Simulation summary

crystal, symmetry, system, functional, remark, result
MoHg10LiSe4S8, "P1, No. 1", -, HSE06 hybrid DFT, -, calculated band gap Eg 0.00 eV
Cu2ZnGeTe3S, Cm, interstitial H, r2SCAN+rVV10 with HSE06 band edges, -, (0/+1) charge transition level above the VBM 0.47 eV; (0/+1) charge transition level below the CBM 0.02 eV
RbAgYBr5, C2/c, -, r2SCAN+rVV10, -, distance to the convex hull 48 meV per atom; E_coh 3.63 eV atom⁻¹; volumetric mass density 4.13 g/cm³
CoRuZrSc, "F-43m, No. 216", -, r2SCAN+rVV10, "doubtful: a missing or small moment may come from starting with too little spin, or none", average volume per atom 16.0 Å3/atom
AlGa2As3(10-10), "P31m, No. 157", slab thickness = 6.0 Å, GAM, -, "calculated direct gap Eg,dir 1.420 eV"
ScMgN, "R-3m, No. 166", -, r2SCAN meta-GGA, -, volumetric mass density 3.23 g/cm³; formation energy ΔEcp relative to the most competing phases 669 meV per atom; E_coh 4.29 eV atom⁻¹; N(EF) 0.35 per eV per atom
AlAu2U, "Pnma, No. 62", -, r2SCAN meta-GGA, -, formation enthalpy -0.47 eV atom⁻¹
chalcopyrite copper aluminum selenide, -, -, r2SCAN meta-GGA, -, effective mass of holes in the a–b plane 1.2 mₑ; hole effective mass along [001] 0.72 mₑ
Sn2Sc5Si2, "Cmce, No. 64", -, r2SCAN meta-GGA, -, bare conduction-electron plasma energy Ep 2.36 eV; minimum unscreened ħω_p over polarizations 1.63 eV; energy of the lowest-lying plasmon 15.06 eV; fraction of incident sunlight absorbed by an opaque specimen 49 %; T_lum (film thickness 10 nm) 31 %; bandwidth of hyperbolic dispersion 0.00 eV
Tl2Al2SSe3, "P3m1, No. 156", -, LDA+SOC, doubtful: it includes the strain energy of another functional's geometry, formation enthalpy -0.69 eV atom⁻¹
Y2S2Se, "Immm, No. 71", -, r2SCANh+SOC, -, calculated band gap Eg 2.82 eV
Fe3Ti2Sc(110), "P4/mmm, No. 123", slab thickness = 12.5 Å, r2SCAN meta-GGA, doubtful, nearest-neighbor distance averaged over all atoms 2.534 Å; film thickness (nucleus to nucleus) 11.69 Å; minimum interatomic distance 2.455 Å
NH4HCO2, "Pc, No. 7", -, r2SCAN+rVV10 shifted to the HSE06 gap, -, n(589 nm) at 20° from the a axis 1.42; refractive index for 589 nm light polarised parallel to the b-axis 1.56; refractive index at 589 nm at 19° to the c axis 1.59
Ba2Nb2O7, Cmc21, -, r2SCAN meta-GGA, -, formation enthalpy -3.18 eV atom⁻¹
C21H16OS, P-1, -, r2SCAN+rVV10, -, electron effective mass me* at 7° to [10−1] 2.4 mₑ; electron effective mass me* at 10° to [111] 5.6 mₑ; electron effective mass at 5° from the b axis 38 mₑ
IrAcSbO, "P4/nmm, No. 129", -, r2SCAN meta-GGA, -, bare conduction-electron plasma energy Ep 3.02 eV; minimum unscreened ħω_p over polarizations 0.83 eV; energy of the lowest-lying plasmon 12.15 eV; interband transition threshold 0.37 eV; fraction of incident sunlight absorbed by an opaque specimen 63 %; T_lum (film thickness 10 nm) 41 %
Zn2Au2Ca3As4, "P-3m1, No. 164", -, r2SCAN meta-GGA, -, interband ε2 at 0.5 eV 7.7; interband ε2 at 0.75 eV 9.9; interband ε2 at 1 eV 6.0; interband ε2 at 1.25 eV 4.0; interband ε2 at 1.5 eV 3.6; interband ε2 at 2 eV 5.0
C28H40N2, "P-1, No. 2", -, r2SCAN+rVV10, -, effective mass of electrons 43.00 mₑ
Cd2OSe, "I-42d, No. 122", "nitrogen-for-oxygen substitution (NO), growth conditions giving the lowest defect formation energy", r2SCAN with HSE06 band edges, -, formation energy at the VBM for charge state +1 3.06 eV; formation energy at the VBM for charge state 0 2.95 eV; formation energy at the VBM for charge state -1 3.72 eV
Ba3HfTi2O9, Amm2, -1.5% biaxial strain in the (010) plane, GGA-PBEsol, -, average volume per atom 13.0 Å3/atom
PtNiCoSi3, "Pm, No. 6", -, GGA-PBEsol, -, average volume per atom 12.2 Å3/atom
Ni4CoTi5, "P4/mmm, No. 123", -, r2SCAN meta-GGA, -, titanium 3d density of states at the Fermi energy per eV per titanium atom 1.00; cobalt 3d density of states at the Fermi energy per eV per cobalt atom 0.24; nickel 3d density of states at the Fermi energy per eV per nickel atom 0.53
Nb2AgF12, "P-1, No. 2", -, r2SCAN+rVV10, -, C44 11.6 GPa; C55 17.1 GPa; C66 5.0 GPa; C14 -2.6 GPa; C15 -3.3 GPa; C16 0.6 GPa
Sr5O3, "P4/nmm, No. 129", -, r2SCAN meta-GGA, -, maximum local moment m_max 0.05 Bohr magnetons; magnetization 0.00 T; magnetic energy difference ΔE = E_other − EFM (lowest-energy other order) 26 meV per magnetic atom
TaY2As3O, "Immm, No. 71", -, SevenNet-0 (machine-learned potential), -, lowest optical phonon frequency at Γ (imaginary shown as negative) 22.97 1/cm
Ge3Sc2Se3Te3, "R3m, No. 160", -, r2SCAN+rVV10, -, volumetric mass density 5.317 g/cm³; nearest-neighbor distance averaged over all atoms 2.717 Å; unit-cell parameter a 3.953 Å; c lattice constant 64.22 Å; average distance from the Sc site to its 6 nearest neighbors 2.860 Å
Hf2TiN, Immm, -, GGA-PBEsol, -, lowest optical phonon frequency at Γ (imaginary shown as negative) 131.1 1/cm; dimensionless electron–phonon coupling λel-ph 0.336; mean free path le of conduction electrons at room temperature 5.815 nm
SnNiAgS4, "Imma, No. 74", -, r2SCAN meta-GGA, -, principal component of the electric field gradient at the tin site -6.81 ×10²¹ V/m²; (Vxx − Vyy)/Vzz at the Sn site 0.16
Ag2Cr3SbS8, R-3m, 121Sb Mössbauer spectrum, r2SCAN meta-GGA, -, chemical isomer shift of antimony with respect to InSb 0.54 mm/s; Sb quadrupole interaction eQV_zz 0.28 mm/s; principal component of the electric field gradient at the antimony site -0.64 ×10²¹ V/m²; (Vxx − Vyy)/Vzz at the Sb site 0.00
MnHgC4N4S4, P1, "neutral C-on-N antisite, 28-atom cell", r2SCAN meta-GGA, -, calculated largest energy gap near the Fermi level 1.020 eV; calculated ε(lowest unoccupied) − ε(highest occupied) 1.020 eV
BiRhBa2N, "P4/mmm, No. 123", -, r2SCAN+rVV10, -, principal component of the electric field gradient at the bismuth site 90.8 ×10²¹ V/m²; (Vxx − Vyy)/Vzz at the Bi site 0.00; absolute value of the nuclear quadrupole coupling constant of bismuth 926 MHz; highest Bi NQR frequency 154 MHz; principal component of the electric field gradient at the nitrogen site -6.48 ×10²¹ V/m²; (Vxx − Vyy)/Vzz at the N site 0.00
tellurium(IV) oxide (TeO2), "C2/c, No. 15", -, r2SCAN+rVV10, -, electron density-of-states effective mass 1.0 mₑ; NC (300 K) 2.6e+19 cm^-3; energy distance from the lowest conduction band to the next 0.09 eV; mh* 1.1 mₑ; hole DOS effective mass 1.3 mₑ; effective valence band density of states (300 K) 3.8e+19 cm^-3